At the r2SCAN+rVV10 level, a KTaO₃(110) (Pm3̄m)/UO₃(110) (Pm3̄m) stack, lattice match 2 shows an interfacial work of separation of 2.11 J m⁻², a d_min (film–substrate) of 2.04 Å and an interface dipole (ID) of 0.0262 eV. At the DFT-r2SCAN level, Ba₂Pt₂Ga (space group C2/c) shows a N_5d(EF) of Ba in states/(eV·Ba atom) of 0.19, a N_5d(EF) of Pt in states/(eV·Pt atom) of 0.089, a N_4s(EF) of Ga in states/(eV·Ga atom) of 0.020 and a N_4p(EF) of Ga in states/(eV·Ga atom) of 0.32. At the MACE-MPA-0 (machine-learned potential) level, neutral antisite vanadium on the Cr sublattice in V₄Cr₂Mn₃ (space group P3̄m1) (relative to the pure elements, supercell of 36 atoms) shows a formation energy of -0.01 eV. According to DFT-r2SCAN, B20 RuGe (space group P2₁3) has a calculated hydrostatic band-gap deformation potential (∂Eg/∂ ln V) of -0.55 eV, a bandgap shift per unit pressure of 2.9 meV per GPa and a calculated dE_g^dir/d ln V of -1.06 eV. At the r2SCAN+U level, MgAu₂O₄ (space group I4₁/amd) shows a bulk modulus K of 82 GPa. At the r2SCAN+rVV10 level, Ge2Sb2Se5 (space group P-3m1) shows a bulk modulus B of 39 GPa. According to r2SCAN with HSE06 band edges, Ru₃Hf/a-Al₂O₃ (remark: a learned potential made the glass; doubtful) has a hole injection barrier of 4.00 eV. At the DFT-r2SCAN level, CaGa₂(SeO₃)₄ (space group P1̄) shows a gallium 4s occupation number per atom of 0.5, a mean energy of the filled gallium 4s states measured from the valence band edge of -6.70 eV, a gallium 4p occupation number per atom of 0.8, a mean energy of the filled gallium 4p states measured from the valence band edge of -4.71 eV, a selenium 4p occupation number per atom of 2.1 and a mean energy of the filled selenium 4p states measured from the valence band edge of -4.78 eV. At the r2SCAN with HSE06 band edges level, N incorporated on the O sublattice in Ag₂O₃ (space group Fdd2) (Wyckoff position 16b (0.02, 0.33, 0.12), chemical potentials fixed by the host's decomposition products) shows a ΔEf(q = +1) with the Fermi energy at the VBM of 3.58 eV, a ΔEf(q = 0) with the Fermi energy at the VBM of 4.32 eV and a ΔEf(q = -1) with the Fermi energy at the VBM of 6.03 eV. At the DFT-r2SCAN level, Ti₆PdPt (space group Pm3̄) shows an atomic volume of 16.0 Å³/atom. At the DFT-r2SCAN level, amorphous Cu66Ir20Al8Zr6 (remark: a learned potential made the glass) shows a mass density ρm of 11.096 g/cm3 and an energy of formation ΔEf of -0.111 eV/atom. According to DFT-HSE06, Ta3In (space group P4/mmm) (-1.2% biaxial strain in the (100) plane) has a lowest zone-center optical phonon frequency (negative if imaginary) of 111.0 cm⁻¹. At the r2SCAN+rVV10 level, Ba2SbAs (space group Cm) shows a ⟨V_Bader⟩(Ba) of 29.8 Å3, a ⟨V_Bader⟩(Sb) of 44.9 Å3 and a ⟨V_Bader⟩(As) of 40.9 Å3. At the r2SCAN+rVV10 level, a PdCoO₂(0001) (R3̄m)/W(111) (Pm3̄n) stack shows an interfacial work of separation of 6.30 J m⁻², a d_min (film–substrate) of 2.52 Å and a CPD of 0.35 eV. According to r2SCAN+rVV10, C₁₄H₁₈N₂O₄S (space group P1̄) has a conduction-band effective mass of 5.50 m₀. At the r2SCAN+rVV10 level, CsHgPaCl₆ (space group P3̄1c) shows a nearest-neighbour Pa–Cl distance of 2.55 Å, a nearest-neighbour Hg–Cl distance of 3.51 Å and a nearest-neighbour Cs–Cl distance of 3.84 Å. According to DFT-r2SCAN, MnS₂ (space group P2₁/c) has an electron effective mass at 7° from the normal to the bc plane of 2.3 m₀, an electron effective mass along a direction 7° from [001] of 3.9 m₀ and an electron mass parallel to the b-axis of 5.3 m₀. At the r2SCAN+rVV10 shifted to the HSE06 gap level, W₂TeS₃ (space group P6̄m2) shows a calculated onset–gap separation (E_onset − E_gap) of 0.85 eV, a photon energy at which the direct absorption coefficient reaches 10 μm⁻¹ of 1.73 eV, an α_dir(589 nm) of 18 per μm and a η_max of an ideal 0.5 μm thick solar cell (direct transitions only) of 1.6 %. According to DFT-PBEsol, a neutral Y vacancy in YMnRuC2 (space group I-4m2) (25-atom cell) has an average outward displacement of the defect's nearest neighbors of -0.014 Å and a largest host-atom relaxation distance of 0.151 Å. According to r2SCAN+rVV10 shifted to the HSE06 gap, Ba₅Sb₃F (space group I4/mcm) has an ordinary refractive index at 589 nm of 3.39 and a real part of the refractive index for E ∥ c at 589 nm of 3.63. At the DFT-r2SCAN level, Sc3Pd2Ga3 (space group P-62m) shows a N_3d(EF) of Sc in states/(eV·Sc atom) of 0.77, a N_4d(EF) of Pd in states/(eV·Pd atom) of 0.13, a N_4s(EF) of Ga in states/(eV·Ga atom) of 0.042 and a N_4p(EF) of Ga in states/(eV·Ga atom) of 0.42. At the DFT-PBEsol level, the α-ZrCr₂ (210) surface (spin-restricted) shows a surface formation energy of 2.98 J m⁻². According to r2SCAN+rVV10, H2SO4 (space group C2/c) has a formation energy of -1.23 eV/atom. In the lab, H2SO4 (phase not stated) shows a formation enthalpy of -193.1 kcal/mol (from rhombic sulfur and gaseous elements). According to DFT-r2SCAN, a pair made of Sn incorporated on the Si sublattice and S incorporated on the O sublattice in quartz (SiO₂) (space group P3₂21) (remark: S_O–Sn_Si(+3) may not be converged) has a metastable triple donor level (3+/2+) above Ev of 0.39 eV.